1. YBiAlTe3 (space group P-3m1): r²SCAN+D4 cell volume (12 atoms) 418.7 Å³, volume per atom 34.89 Å³
2. Ca2In2SbAs (space group Pm): PET-OMAD-S (machine-learned potential) cell volume 171.1 Å³, number of atoms in the cell 6
3. MgZnSi2As4 (space group I-4): r2SCAN meta-GGA cell volume 359.0 Å³, number of formula units Z 2
4. diamond-cubic Ge (space group Fd3̄m): GGA-PBEsol cell volume (8 atoms) 184.1 Å³, volume per atom 23.01 Å³
5. PtPd2 (space group P-3m1): SCAN cell volume (3 atoms) 44.17 Å³, volume per atom 14.72 Å³
6. Y₃Si₆N₁₁ (space group P4bm): GFN1-xTB (tight binding) cell volume 516.3 Å³, number of atoms in the cell 40
7. Cs₄SnSeCl₄ (space group P2₁/m): r²SCAN+rVV10 cell volume 774.0 Å³, number of atoms in the cell 20
8. La₂Rh₄PtBi₃ (space group P4̄m2): AM05 cell volume (10 atoms) 215.0 Å³
9. MoTaS₂Se₂ (space group P6̄m2): PBE+D3(BJ) cell volume (6 atoms) 115.4 Å³
10. In7P2AsSb4 (space group R3m): PET-OMAD-S (machine-learned potential) cell volume (hexagonal axes) 1298 Å³, number of formula units Z 3, volume per atom 30.90 Å³
11. ZrTiN₂ (space group P6̄m2): GGA-PBEsol cell volume 42.62 Å³, number of atoms in the cell 4
12. Rb2MgZnF6 (space group Fm-3m): WC cell volume 550.2 Å³, number of formula units Z 4
13. HgO (space group F4̄3m): r2SCAN meta-GGA cell volume 143.8 Å³, number of formula units Z 4
14. SnPtSe₄ (space group Imma): PET-MAD-S 1.6 (machine-learned potential) cell volume 618.4 Å³, number of atoms in the cell 24
15. Lu₂BiPO₈ (space group C2): r²SCAN+rVV10 cell volume (Z = 2) 279.9 Å³
16. Mo6Cr7 (space group R-3m): GGA-PBEsol cell volume (hexagonal axes, 39 atoms) 516.3 Å³, volume per atom 13.24 Å³
17. NbSSe (space group R3m): GFN1-xTB (tight binding) cell volume (hexagonal axes, Z = 3) 147.8 Å³
18. HfZrSe₄ (space group R3̄m): GGA-PBEsol cell volume (hexagonal axes) 379.1 Å³, number of formula units Z 3
19. ZrPdCu₄ (space group F4̄3m): r2SCAN meta-GGA cell volume 323.0 Å³, number of atoms in the cell 24, volume per atom 13.46 Å³
20. WO₃ (space group P2₁/c): PET-OMAD-S (machine-learned potential) cell volume 218.9 Å³, number of atoms in the cell 16
21. Cu₃(PO₄)₂ (space group P3̄m1): r2SCAN meta-GGA cell volume (Z = 1) 175.8 Å³, volume per atom 13.52 Å³
22. Li2GeMoO6 (space group R3): r2SCAN meta-GGA cell volume (hexagonal axes) 306.3 Å³, number of formula units Z 3, volume per atom 10.21 Å³
23. Ta₆Au₃N₂ (space group C2/m): r2SCAN meta-GGA cell volume 678.9 Å³, number of formula units Z 4, volume per atom 15.43 Å³
24. NaOCN (space group Fdd2): GGA-PBE cell volume (Z = 16) 1073 Å³
25. Ca3Ag3As2Sb (space group P-62m): GGA-PBEsol cell volume (Z = 1) 194.5 Å³, volume per atom 21.61 Å³
26. Hf₂Zr₄FeSn₂ (space group Amm2): GGA-PBEsol cell volume (18 atoms) 369.1 Å³
27. Sn₂Ge₃Te₅ (space group C2/m): rev-vdW-DF2 cell volume 605.2 Å³, number of atoms in the cell 20
28. ScPtPdIn (space group F-43m): DFT-LDA cell volume (16 atoms) 267.4 Å³
29. VNbO₅ (space group P1): PET-MAD-S 1.6+D3(BJ) (machine-learned potential) cell volume 91.17 Å³, number of formula units Z 1
30. Mn₃NiAl₄ (space group C2/m): PET-OMat-S (machine-learned potential) (remark: doubtful: it relaxed to a cell whose proportions differ from the given one's by over 8%) cell volume (32 atoms) 408.2 Å³
31. NbWSe2Te2 (space group P-6m2): optB88-vdW cell volume 149.4 Å³, number of atoms in the cell 6
32. Y4InSe3 (space group I4/mmm): r2SCAN meta-GGA cell volume (16 atoms) 409.1 Å³